Computed values

## MoCoB in Pnma
r²SCAN results
adhesion energy per unit area on MgO(001) from r2SCAN DFT: 1.17 J/m^2
interface energy with MgO(001) (r2SCAN): 3.72 J/m^2
W_adh/(2γ_film) on MgO(001) calculated with r²SCAN: 0.15